Simulation summary

DFT-r2SCAN gives Sc2Ir5ZnSi2 (space group P4/mbm) a states at the Fermi level per eV per atom of its element (Sc 3d) of 0.28, a states at the Fermi level per eV per atom of its element (Ir 5d) of 0.18, a states at the Fermi level per eV per atom of its element (Zn 3d) of 0.014 and a states at the Fermi level per eV per atom of its element (Si 3p) of 0.080.

DFT-r2SCAN gives AuTa3N (space group Cmcm) a states at the Fermi level per eV per atom of its element (Ta 5d) of 0.59, a states at the Fermi level per eV per atom of its element (Au 5d) of 0.13 and a states at the Fermi level per eV per atom of its element (N 2p) of 0.052.

DFT-r2SCAN predicts that CoMnYC2 (space group I-4m2) has a states at the Fermi level per eV per atom of its element (Y 4d) of 0.51, a states at the Fermi level per eV per atom of its element (Mn 3d) of 0.84, a states at the Fermi level per eV per atom of its element (Co 3d) of 0.49 and a states at the Fermi level per eV per atom of its element (C 2p) of 0.14.

DFT-r2SCAN gives Al3RuSc3Ge2 (space group P-62m) a states at the Fermi level per eV per atom of its element (Sc 3d) of 0.40, a states at the Fermi level per eV per atom of its element (Ru 4d) of 0.19, a states at the Fermi level per eV per atom of its element (Al 3p) of 0.10, a states at the Fermi level per eV per atom of its element (Ge 4s) of 0.004 and a states at the Fermi level per eV per atom of its element (Ge 4p) of 0.077.

r²SCAN+rVV10 predicts that IrBa4Br4 (space group C2/m) has a states at the Fermi level per eV per atom of its element (Ba 5d) of 0.58, a states at the Fermi level per eV per atom of its element (Ir 5d) of 0.060 and a states at the Fermi level per eV per atom of its element (Br 4p) of 0.031.

DFT-r2SCAN predicts that GaAgY (space group P-6m2) has a states at the Fermi level per eV per atom of its element (Y 4d) of 0.60, a states at the Fermi level per eV per atom of its element (Ag 4d) of 0.037, a states at the Fermi level per eV per atom of its element (Ga 4s) of 0.014 and a states at the Fermi level per eV per atom of its element (Ga 4p) of 0.18.

DFT-r2SCAN gives SnInPt2Sr (space group P21/m) a states at the Fermi level per eV per atom of its element (Sr 4d) of 0.34, a states at the Fermi level per eV per atom of its element (Pt 5d) of 0.24, a states at the Fermi level per eV per atom of its element (In 5s) of 0.092, a states at the Fermi level per eV per atom of its element (In 5p) of 0.43, a states at the Fermi level per eV per atom of its element (Sn 5s) of 0.055 and a states at the Fermi level per eV per atom of its element (Sn 5p) of 0.41.

DFT-r2SCAN gives La2TiIr4Ga3 (space group P-4m2) a states at the Fermi level per eV per atom of its element (La 5d) of 0.56, a states at the Fermi level per eV per atom of its element (La 4f) of 0.071, a states at the Fermi level per eV per atom of its element (Ti 3d) of 0.93, a states at the Fermi level per eV per atom of its element (Ir 5d) of 0.33, a states at the Fermi level per eV per atom of its element (Ga 4s) of 0.061 and a states at the Fermi level per eV per atom of its element (Ga 4p) of 0.35.